Calculated properties

KTaO3/BiGa0.25Sc0.75O3 on SrTiO3(001) was studied in a dielectric-dependent hybrid with spin–orbit coupling (remark: this method failed a lab check: barrier for electrons), where its conduction band discontinuity ΔEc (positive if higher in BiGa0.25Sc0.75O3) equals 0.798 eV.

Ba2InZrO6 [Fm-3m] was studied in r2SCAN meta-GGA, where its relative change in magnetic moment per unit volumetric strain, (dM/M)/(dV/V) equals 0.41 and its bulk modulus equals 126 GPa.

Within MS2, CeB4 [P4/mbm] is found to have a Ce spin magnetic moment ms of 0.61 μB.

VSc2CaO6 [#1] (at 600 K) was studied in r²SCAN+U, where its κ_lat (a axis) equals 3.4 W/(m·K), its κ_lat (b axis) equals 3.3 W/(m·K) and its κph ∥ c equals 3.2 W/(m·K).

LaV4Fe8 [I4/mmm] was studied in r2SCAN meta-GGA, where its ρλ product along the least favorable axis equals 29.4 ×10⁻¹⁶ Ω m² and its spin polarization of the current equals 62 %.

Within r²SCAN+U, a (01-1)-oriented surface of pyroxmangite (manganese(II) metasilicate) (top layer O (out of MnSiO4), then Mn, O, MnSiO3 (out of MnSiO4), O, MnSi, MnO2, 2 O, MnSi2O2, O, MnO3 and MnSi2, from the bulk band edges) is found to have a valence band maximum below the vacuum level of 6.20 eV.

NiFe3 [#123] was studied in r2SCAN meta-GGA, where its interband contribution to ε2 at 0.5 eV equals 31, its interband contribution to ε2 at 0.75 eV equals 23, its interband contribution to ε2 at 1 eV equals 17, its interband contribution to ε2 at 1.25 eV equals 21, its interband contribution to ε2 at 1.5 eV equals 25 and its interband contribution to ε2 at 2 eV equals 23.

Within r2SCAN meta-GGA, AcFeN3 [C2/m] is found to have a critical temperature for antiferromagnetic order of 64 K, a mean-field estimate of the ordering temperature of 993 K, a ΘCW of -1060 K, a spin-wave bandwidth of 271 meV, a maximum magnon propagation speed of 110 km s⁻¹ and a velocity of the slowest spin waves of 36 km s⁻¹.

Bi16Te3 [#166] was studied in r²SCAN+rVV10, where its shear modulus equals 18.4 GPa, its Young's modulus equals 47.1 GPa, its Poisson ratio (ν) equals 0.28, its density equals 9.24 g/cm³, its bulk modulus equals 33.6 GPa and its universal anisotropy index A^U equals 2.2.

Co2Sc2Si [#71] was studied in r2SCAN meta-GGA, where its ΔEf equals -0.51 eV atom⁻¹.

Within r2SCAN meta-GGA, Rb2Sn2O3 [R-3m] is found to have a density-of-states mass of conduction electrons of 0.79 m₀, a NC (300 K) of 1.8e+19 cm⁻³, an energy separation to the next conduction band of 0.00 eV, a hole effective mass of 0.28 m₀, a mdh* of 0.26 m₀ and a valence band effective density of states Nv at 300 K of 3.4e+18 cm⁻³.

Within r2SCAN meta-GGA, PdGa5 [I4/mcm] is found to have a Tc (μ* = 0.10) of 1.3 K and a Tc (μ* = 0.16) of 0.40 K.

RhNiMn2N [#123] was studied in r2SCAN meta-GGA, where its magnitude of the N quadrupole coupling constant equals 1.18 MHz and its max. NQR freq. (N) equals 0.888 MHz.

Within r2SCAN meta-GGA, Zn10Au3Ag3 [#189] is found to have an Ag 4d contribution to N(EF) in states per eV per Ag atom of 0.023, an Au 5d contribution to N(EF) in states per eV per Au atom of 0.032 and a Zn 3d contribution to N(EF) in states per eV per Zn atom of 0.004.

Within r²SCAN+rVV10, LaBiTe [P4/nmm] is found to have a ΔEf of -1.43 eV atom⁻¹.

TaLaNaKO5 [#129] (at 300 K) was studied in r2SCAN meta-GGA, where its median mean free path Λ of thermal energy carriers equals 25 nm, its median vg of heat-carrying phonons equals 2.3 km s⁻¹ and its median lifetime of the phonons responsible for heat conduction equals 9.3 ps.

Within r²SCAN+U, AlVO4 [Cmm2] is found to have a shear modulus of 117 GPa and a Young's modulus of 295 GPa.

Within r²SCAN+U, V2NbBaO8 [#164] is found to have an interband contribution to ε2 at 3 eV of 0.49 and an interband contribution to ε2 at 5 eV of 5.6.

Within r2SCAN meta-GGA, the (110) surface of Co5Al4Si [P4/mmm] (ending in Co5Al4Si over Co5Al4Si) is found to have a workfunction of 4.97 eV.

Within r2SCAN meta-GGA, K2BaCu(NO2)6 (dipotassium barium hexanitrocuprate(II)) [#69] is found to have an E_above_hull of 159 meV/atom, a cohesive energy per atom of 4.04 eV atom⁻¹ and a density of 2.91 g/cm³. As measured, it has a density of 2.871 g/cm³ (orthorhombic, single crystal, measured density).

Ga3MnLa [#119] was studied in r2SCAN meta-GGA, where its interband contribution to ε2 at 0.5 eV equals 27, its interband contribution to ε2 at 0.75 eV equals 25, its interband contribution to ε2 at 1 eV equals 36, its interband contribution to ε2 at 1.25 eV equals 29, its interband contribution to ε2 at 1.5 eV equals 27 and its interband contribution to ε2 at 2 eV equals 23.

Within CHGNet 0.3.0 (machine-learned potential), Rh2SrAs2 [#139] (+1.2% uniaxial strain along [001]) is found to have a lowest optical phonon frequency at Γ (imaginary shown as negative) of 60.13 1/cm.

Within r2SCAN meta-GGA, a neutral indium vacancy (next to 10 Hf and 2 In) in In3Hf5 [#65] (32-atom cell, Hf-rich) is found to have a formation enthalpy of 2.68 eV.

Pb3SnTe4 [C2/m] (+1% biaxial strain in the (001) plane, other dimensions held) was studied in r2SCAN meta-GGA, where its calculated band gap equals 0.82 eV.